Calculated properties

crystal, space group, functional, remark, result
BeHgS2, "Pmn21, orthorhombic", sX-LDA, -, cell volume (Z = 2) 150.0 Å³
Hf5Sn3, "P63/mcm, hexagonal", r2SCAN+rVV10, -, cell volume V 345.4 Å³; number of atoms in the cell 16
Mg2CdSe3, "Cc, monoclinic", DFT-HSE06, -, volume of the conventional unit cell 652.8 Å³; number of atoms in the cell 24; volume per atom 27.20 Å³
In2TeS, "Ima2, orthorhombic", rev-vdW-DF2, -, cell volume 475.9 Å³; number of formula units Z 4
Ba2NiUO6, Fm-3m, r2SCAN+U, -, cell volume V 582.4 Å³; number of formula units Z 4
AlCl3, "R-3c, rhombohedral", DFT-r2SCAN, -, "unit-cell volume (hexagonal axes, Z = 6) 486.1 Å³"
IrPd7, Fm-3m, DFT (LDA), -, volume of the unit cell (32 atoms) 450.9 Å³
Cd3ZnTe4, "I-42m, tetragonal", r2SCAN+rVV10, -, volume of the conventional unit cell (16 atoms) 525.3 Å³
KCoI4, P4/nbm, r2SCAN+rVV10, -, cell volume V 480.8 Å³; number of formula units Z 2; volume per atom 40.07 Å³
CuTi2Si2, "C2/m, monoclinic", DFT-PBEsol, -, unit cell volume 280.2 Å³; number of formula units Z 4
Sc4CPb2, "I4/mmm, tetragonal", HSEsol, -, volume of the unit cell (Z = 2) 293.4 Å³
CaMn2P2, "P21/m, monoclinic", DFT-r2SCAN, doubtful, unit cell volume 179.3 Å³; number of atoms in the cell 10
Sm4RhIn, F-43m, DFT-r2SCAN, -, unit cell volume (96 atoms) 2676 Å³
LaZr2Sn, "Cmcm, orthorhombic", PET-OMat-S (machine-learned potential), -, unit-cell volume 445.7 Å³; number of formula units Z 4
Mg7In8MoF40, P-1, r2SCAN0, -, volume of the conventional unit cell (56 atoms) 737.0 Å³
HfZr3Cu2, "P4mm, tetragonal", DFT-PBEsol, -, unit cell volume 111.3 Å³; number of formula units Z 1
PaCoSi3H, "I4mm, tetragonal", DFT-r2SCAN, -, unit cell volume 157.6 Å³; number of formula units Z 2; volume per atom 13.13 Å³
Ni4PbMn3O12, "Im-3, cubic", PBE+U, -, cell volume 408.8 Å³; number of formula units Z 2
InNbP2O8, "C2/m, monoclinic", PET-OMAD-S (machine-learned potential), -, conventional cell volume (24 atoms) 376.8 Å³
Ag6ZnSi, "Pmm2, orthorhombic", PET-OMat-S (machine-learned potential), -, volume of the unit cell 136.9 Å³; number of formula units Z 1
SrMgO2, "I41/amd, tetragonal", rigid-ion Morse (force field), -, cell volume (16 atoms) 217.0 Å³; volume per atom 13.56 Å³
Y6In3O2, "I4/mmm, tetragonal", DFT-HSE06, -, volume of the conventional unit cell (22 atoms) 541.5 Å³
MoPt2-type VPt2, "Immm, orthorhombic", PET-OMAD-S (machine-learned potential), -, unit-cell volume 84.90 Å³; number of formula units Z 2
Mo4N3, "C2/m, monoclinic", PET-MAD-S 1.6 (machine-learned potential), -, unit cell volume (14 atoms) 151.6 Å³
Rh5GaAl4, "P4/mmm, tetragonal", DFT-r2SCAN, -, unit cell volume 132.6 Å³; number of formula units Z 1
Sr3NbSn2O9, "P-3m1, trigonal", HISS, -, cell volume V (15 atoms) 196.9 Å³
Mn2P2S3Se3, "R3, rhombohedral", rev-vdW-DF2, -, "volume of the unit cell (hexagonal axes, 30 atoms) 640.9 Å³"
CsPbVS4, "P21/m, monoclinic", r2SCAN+rVV10, -, cell volume 403.8 Å³; number of formula units Z 2
Cs2Li4ReO6, "P-3m1, trigonal", DFT-r2SCAN, -, unit cell volume 171.6 Å³; number of formula units Z 1
Cu2CdGeS2Se2, "C2, monoclinic", DFT-PBEsol, -, unit cell volume (16 atoms) 334.6 Å³; volume per atom 20.91 Å³
K2CrAs2O8, Pba2, PBE+U, -, unit-cell volume (Z = 2) 437.1 Å³; volume per atom 16.81 Å³
Mo3MnB4, "Pm, monoclinic", DFT-r2SCAN, -, volume of the conventional unit cell 80.16 Å³; number of atoms in the cell 8; volume per atom 10.02 Å³